Calculated properties

When Ba2SrGa2As4 in C2/m is calculated with r2SCAN+rVV10, the vibrational entropy (50 K) is 53.1 J/(mol K), the vibrational entropy (100 K) is 146.7 J/(mol K), the vibrational entropy (200 K) is 279.0 J/(mol K), the vibrational entropy (298 K) is 364.5 J/(mol K), the vibrational entropy (600 K) is 518.4 J/(mol K) and the vibrational entropy (1000 K) is 631.8 J/(mol K). When LaIr2B2C in I4/mmm is calculated with DFT-r2SCAN, the vibrational entropy (50 K) is 13.2 J/(mol K), the vibrational entropy (100 K) is 45.0 J/(mol K), the vibrational entropy (200 K) is 100.8 J/(mol K), the vibrational entropy (298 K) is 144.0 J/(mol K), the vibrational entropy (600 K) is 234.6 J/(mol K) and the vibrational entropy (1000 K) is 307.2 J/(mol K).